{"formula": "La3Fe2Sb6", "sg": "Cmme", "case": "(001) face", "xc": "r2SCAN meta-GGA", "γ_surf [J/m^2]": 0.89}
{"formula": "LaAuO", "sg": "R-3m", "case": "(11-20) surface, 6.1 Å film", "xc": "HSE06 hybrid DFT", "γ_surf [J/m^2]": 0.64}
{"formula": "Ta2V3C4", "sg": "C2/m", "case": "(101) face", "xc": "r2SCAN meta-GGA", "γ_surf [J/m^2]": 2.09}
{"formula": "Ga3N2P", "sg": "C2", "case": "(100) face, 10.1 Å slab", "xc": "OFR2", "remark": "doubtful: it includes the strain energy of another functional's geometry", "γ_surf [J/m^2]": 0.98}
{"formula": "CuAl2-type iron distannide", "case": "(110) face", "xc": "r2SCAN meta-GGA", "γ_surf [J/m^2]": 0.78}
{"formula": "NbSbF10", "sg": "P-1", "case": "(110) face", "xc": "r2SCAN+rVV10", "γ_surf [J/m^2]": 0.16}
{"formula": "laurionite-type SrHOI", "case": "(010) face, 8.4 Å slab", "xc": "DFT (PBEsol)", "γ_surf [J/m^2]": 0.45}
{"formula": "Nb2Ti3C5", "sg": "C2/m", "case": "(100) surface, 17.8 Å film", "xc": "DFT-LDA", "remark": "doubtful: it includes the strain energy of another functional's geometry", "γ_surf [J/m^2]": 4.07}
{"formula": "Mg13Al14", "sg": "Im-3m", "case": "(211) face, outermost layer Al, subsurface Mg2Al2", "xc": "r2SCAN meta-GGA", "γ_surf [J/m^2]": 0.71}
{"formula": "Ca3NTe", "sg": "Pm-3m", "case": "(211) face", "xc": "r2SCAN meta-GGA", "γ_surf [J/m^2]": 0.41}
{"formula": "Er2GeSi2", "sg": "Immm", "case": "(031) face", "xc": "r2SCAN meta-GGA", "γ_surf [J/m^2]": 1.04}
{"formula": "Sr2HgGe", "sg": "Fm-3m", "case": "(110) face, 10.9 Å slab", "xc": "AM05", "remark": "doubtful: it includes the strain energy of another functional's geometry", "γ_surf [J/m^2]": 0.75}
{"formula": "pyrite-type MnTe2", "sg": "Pa-3", "case": "(100) surface, ending in half a plane of Mn over Te", "xc": "r2SCAN+rVV10", "γ_surf [J/m^2]": 0.72}
{"formula": "chalcopyrite copper gallium diselenide", "case": "(102) face, outermost layer CuGaSe2, subsurface CuGaSe2", "xc": "r2SCAN meta-GGA", "γ_surf [J/m^2]": 0.48}
{"formula": "V2Te2O9", "sg": "Fdd2", "case": "(110) face, outermost layer O, subsurface O, O, Te, VO, TeO, VO3 and 2 O", "xc": "r2SCAN meta-GGA", "γ_surf [J/m^2]": 0.44}
{"formula": "BaSr3Ag4Bi4", "sg": "C2/m", "case": "(201) face", "xc": "r2SCAN+rVV10", "γ_surf [J/m^2]": 0.75}